Simulation summary

Q: What does GGA-PBEsol give for Ti2WC3 (Amm2)?
A: The cell volume V is 125.3 Å³, the number of atoms in the cell is 12 and the volume per atom is 10.44 Å³.

Task: estimate the r²SCAN result for MgV2O6 (C2/m) (remark: doubtful: this method may have relaxed the cell to another structure than the given one).
Answer: cell volume V 233.3 Å³ and number of atoms in the cell 18

Task: estimate the r²SCAN+rVV10 result for Mg3SnO2(PO4)2 (P21/c).
Answer: cell volume V 367.4 Å³ and number of atoms in the cell 32

Q: What does MACE-MPA-0 (machine-learned potential) give for ZnMg3S2Se2 (I4/mmm)?
A: The cell volume V is 304.3 Å³ and the number of atoms in the cell is 16.

Task: estimate the RPBE result for vacancy-ordered double perovskite PtRb2Cl6.
Answer: cell volume V 1106 Å³, number of atoms in the cell 36 and volume per atom 30.73 Å³

Q: What does GGA-PBEsol give for NbLaCaBaO6 (I-4)?
A: The cell volume V is 297.3 Å³ and the number of formula units Z is 2.

Task: estimate the MACE-MPA-0 (machine-learned potential) result for Au2Cu2SnIn (I4mm).
Answer: cell volume V 224.0 Å³ and number of formula units Z 2

Q: What does r²SCAN give for NaLiSn4As4 (P2/m)?
A: The cell volume V is 250.0 Å³ and the number of atoms in the cell is 10.

Task: estimate the HSE result for Ta2Zn4O9 (P-3c1).
Answer: cell volume V 329.7 Å³ and number of atoms in the cell 30

Task: estimate the GGA-PBEsol result for CuAu-ordered Ga2PAs.
Answer: cell volume V 87.04 Å³ and number of formula units Z 1

Task: estimate the PET-OMAD-S (machine-learned potential) result for B2 SiRu.
Answer: cell volume V 24.61 Å³ and number of atoms in the cell 2

Task: estimate the PET-OMat-S (machine-learned potential) result for Mn4Nb2GeSi (P4/mmm).
Answer: cell volume V (8 atoms) 105.9 Å³ and volume per atom 13.24 Å³

Q: What does SevenNet-l3i5 (machine-learned potential) give for Co6Mn2TiAs6 (R-3)?
A: The cell volume V (hexagonal axes) is 659.1 Å³ and the number of atoms in the cell is 45.

Q: What does GGA-PBEsol give for AuAgLa4Si4 (Cm)?
A: The cell volume V is 466.9 Å³ and the number of formula units Z is 2.

Task: estimate the PBE+D3(BJ) result for trigonal Te (P3121).
Answer: cell volume V 95.26 Å³ and number of atoms in the cell 3

Q: What does PBE+D3(BJ) give for VSe2 (P-3m1) (remark: not the ground state)?
A: The cell volume V is 56.41 Å³ and the number of formula units Z is 1.

Task: estimate the GGA-PBEsol result for Al4In2Sb3As3 (P3m1).
Answer: cell volume V (12 atoms) 331.0 Å³

Task: estimate the r²SCAN result for CdPtAs2P4 (Pnnn).
Answer: cell volume V (Z = 4) 643.8 Å³

Task: estimate the MACE-MPA-0+D3(BJ) (machine-learned potential) result for GaInO2 (R3m).
Answer: cell volume V (hexagonal axes) 192.7 Å³, number of formula units Z 3 and volume per atom 16.05 Å³

Q: What does r²SCAN+D3 give for Cr (Im-3m)?
A: The cell volume V (2 atoms) is 25.36 Å³.

Task: estimate the PET-MAD-S 1.6 (machine-learned potential) result for Ga5AuTi6 (Immm).
Answer: cell volume V (Z = 2) 375.1 Å³

Q: What does r²SCAN give for Pb3Ca2As3O12Br (P63/m)?
A: The cell volume V is 656.0 Å³ and the number of atoms in the cell is 42.

Task: estimate the PET-OMat-S (machine-learned potential) result for Fe2PdCo6 (C2/m).
Answer: cell volume V 209.1 Å³ and number of atoms in the cell 18

Q: What does PET-OMat-S+D3(BJ) (machine-learned potential) give for 4H-SnS2?
A: The cell volume V (6 atoms) is 136.0 Å³.